Sc₉Mg₃O₂ (P3̄m1, #164) / phonons alone in r2SCAN, at 300 K / mean free path of electrons at 300 K in r2SCAN, with any correction for spin-orbit coupling: 3.3 nm / phonon-limited resistivity at 300 K in r2SCAN, with any correction for spin-orbit coupling: 81.99 μΩ cm